Within r²SCAN, tetragonal LaCoCuP₂ in I4̄m2, no. 119 is found to have a magnetic moment of 0.00 μB/formula unit. monoclinic Ti₁₆PtSi₃₁ in C2, no. 5 was studied in r²SCAN, where its total spin moment per formula unit equals 0.00 μB. Within PBE+U, RbCoFeF6 in C2/m (remark: another spin order may be lower) is found to have a total spin moment of 3.00 μB/formula unit. monoclinic vanadium oxytrifluoride (VOF₃) in Cc, no. 9 was studied in r2SCAN+rVV10, where its net magnetic moment per formula unit equals 0.00 μB.